{"compound": "CuPtTi4", "space_group": "Cmmm", "method": "BEEF-vdW", "unit cell volume (12 atoms) [Å³]": 190.9}
{"compound": "CrF8In2", "space_group": "C2/m", "method": "r2SCAN+U", "unit cell volume (Z = 2) [Å³]": 293.7}
{"compound": "Al3Ba2GaO8", "space_group": "P3", "method": "SG4", "unit cell volume [Å³]": 210.1, "number of atoms in the cell": 14}
{"compound": "Mn2NaSe3", "space_group": "P-3m1", "method": "DFT (r2SCAN)", "unit cell volume [Å³]": 125.2, "number of formula units Z": 1, "volume per atom [Å³]": 20.87}
{"compound": "MgS3Zn2", "space_group": "P-4m2", "method": "r2SCAN+D3(BJ)", "unit cell volume [Å³]": 242.9, "number of formula units Z": 2, "volume per atom [Å³]": 20.24}
{"compound": "Cu3SbS4", "space_group": "P-43m", "method": "optB88-vdW", "unit cell volume [Å³]": 164.1, "number of atoms in the cell": 8, "volume per atom [Å³]": 20.51}
{"compound": "Zr6GaAl5", "space_group": "C2/m", "method": "PET-OMAD-S (machine-learned potential)", "unit cell volume (24 atoms) [Å³]": 447.7}
{"compound": "InO4V", "space_group": "F-43m", "method": "SevenNet-0 (machine-learned potential)", "unit cell volume [Å³]": 663.9, "number of formula units Z": 4}